First-principles data

- Cd2AlBiO6 (R3): GW (G0W0 from r2SCAN) calculated band gap 1.98 eV
- RuSc6As2 (P-62m, hexagonal): DFT-r2SCAN As 4p orbital occupancy per atom 4.1, centroid of the occupied As 4p PDOS (EF = 0) -3.63 eV
- YPSe3S (P-1, triclinic): r2SCAN+rVV10 ΔE_hull 1 meV/atom, atomisation energy per atom 4.23 eV atom⁻¹, ρ_calc 4.17 g/cm3
- VBaF4 (Cmcm, orthorhombic): r2SCAN+U average QTAIM charge of Ba 1.74 e, average QTAIM charge of V 1.61 e, average QTAIM charge of F -0.84 e